Computed values

HSE12s predicts that Co2Cr2VNb3 (Cmcm) (remark: doubtful: it includes the strain energy of another functional's geometry) has an energy per atom referenced to the I4mm atomic arrangement of -30.16 meV per atom.
r²SCAN predicts that RhMn3Ti4 (Pmmm) has a number of electrons in occupied 3d states per Ti atom of 2.9, a DOS-weighted average of E − EF over occupied Ti 3d states of -1.92 eV, a number of electrons in occupied 3d states per Mn atom of 6.0, a DOS-weighted average of E − EF over occupied Mn 3d states of -1.68 eV, a number of electrons in occupied 4d states per Rh atom of 8.3 and a DOS-weighted average of E − EF over occupied Rh 4d states of -3.58 eV.
r²SCAN gives TlH5P2O8 (C2/c) an average Bader volume of Tl of 32.6 Å^3, an average Bader volume of H of 1.3 Å^3, an average Bader volume of P of 2.9 Å^3 and an average Bader volume of O of 17.5 Å^3.
r²SCAN+U gives EuPtBr6 (C2/c) a paramagnetic Curie temperature θp of 0.49 K.
r²SCAN gives AmFr2F7 (C2/c) a saturation magnetic polarisation Js of 0.25 T.
WC gives wurtzite ZnSe (P63mc) (remark: doubtful: it includes the strain energy of another functional's geometry) a ΔHf of -0.7 eV per atom. As measured, ZnSe (F-43m) has a formation enthalpy of -39.9 kcal/mol.
r²SCAN gives VNaSe2 (R-3m) an average self-force constant of Na of 34 N/m, an average self-force constant of V of 105 N/m and an average self-force constant of Se of 100 N/m.
r²SCAN+rVV10 gives C10H11N3O4 (P-1) a ΔHf of -0.3 eV per atom.
LDA gives SnAlV6 (Pm-3) a reflectivity at 58.4 nm (TDDFT) of 7.1 %, a reflectivity at 30.4 nm (TDDFT) of 0.69 %, an absorption length at 58.4 nm (TDDFT) of 24.5 nm and an absorption length at 30.4 nm (TDDFT) of 18.3 nm.
r²SCAN gives Mn2NiN2 (I4/mmm) a worst-axis ρ0λ of 96.4 ×10⁻¹⁶ Ω m².
r²SCAN+U gives VMnO3 (P-1) an energy separation to the next valence band of the same spin of 0.00 eV.
SevenNet-l3i5 (machine-learned potential) predicts that LaLuO2 (R-3m) has a B0 of 111 GPa.
r²SCAN predicts that Ni6La12Ca (Im-3) has a principal component of the electric field gradient at the calcium site of 0.00 ×10²¹ V/m², a principal component of the electric field gradient at the lanthanum site of -7.73 ×10²¹ V/m², a (Vxx − Vyy)/Vzz at the La site of 0.38, a magnitude of the La quadrupole coupling constant of 38.5 MHz, a highest La NQR frequency of 8.13 MHz and a principal component of the electric field gradient at the nickel site of 6.76 ×10²¹ V/m².
r²SCAN with HSE06 band edges predicts that gallium at the silicon position (Ga_Si) in orthorhombic FeSi2 (16g (0.13, 0.23, 0.45), in the defect's most favourable growth limit) has a formation energy in the +1 charge state with the Fermi level at the valence band maximum of 1.68 eV, a formation energy in the 0 charge state with the Fermi level at the valence band maximum of 0.84 eV and a formation energy in the -1 charge state with the Fermi level at the valence band maximum of 1.12 eV.
r²SCAN + SOC predicts that holes in the valence band of C40 CrSi2 (P6222) (remark: The undoped crystal's own electrons and holes change the coefficient by 10 μV/K or more up to 10¹⁹ per cm³ at 600 K and up to 10²⁰ at 900 K, and the second set's often at heavier doping and lower temperature too. Those values hang on the gap, and on giving electrons and holes the same relaxation time. HSE06 gives these bands a gap of 1.37 eV) has a Seebeck coefficient α for a doping density of 1e+18/cm³ at 900 K of 94 μV/K, a Seebeck coefficient α for a doping density of 1e+19/cm³ at 900 K of 181 μV/K, a Seebeck coefficient α for a doping density of 1e+20/cm³ at 900 K of 358 μV/K and a Seebeck coefficient α for a doping density of 1e+21/cm³ at 900 K of 203 μV/K.
LDA predicts that Co3Ag (Pmmn) (remark: doubtful: it includes the strain energy of another functional's geometry) has a ΔHf of 0.4 eV per atom.
GGA-PBEsol predicts that Sn2Ge2S3Se (Cm) has a mean atomic volume of 22 Å³ per atom.
r²SCAN predicts that NiLaBN(100) (P4/nmm) (7.4 Å slab) has a surface energy σ of 1.6 J/m^2.
r²SCAN predicts that Cr4GeS8(110) (F-43m) (top layer S (out of CrS2), then CrS (out of CrS2) and Cr2GeS4) has a local moment on the chromium atoms nearest the surface of 2.61 μB.
derived from the RPA on a second structure type (on r²SCAN's orbitals) gives rock-salt RbI (Fm-3m) an abs(ΔE_RPA) relative to the zincblende (ZB) phase of 153 meV per atom.
r²SCAN predicts that Al3VHf2 (P63/mmc) has a magnitude of the V quadrupole coupling constant of 2.81 MHz, a highest V NQR frequency of 0.603 MHz, a principal component of the electric field gradient at the aluminum site of -1.61 ×10²¹ V/m², a (Vxx − Vyy)/Vzz at the Al site of 0.53, a magnitude of the Al quadrupole coupling constant of 5.70 MHz and a highest Al NQR frequency of 1.63 MHz.
r²SCAN gives the 119Sn Mössbauer spectrum of Sn4Sc3Ca2 (P21/c) a ⟨δ⟩ relative to CaSnO3 or SnO2 of 1.86 mm/s.
HSE06 predicts that ZnSiO3(100) (Ibam) (top layer O, then Si and 2 O, from the bulk band edges) has a CBM depth below vacuum of 3.7 eV.
r²SCAN predicts that ZnTiHf (P4/nmm) has a worst-axis ρ0λ of 20.2 ×10⁻¹⁶ Ω m².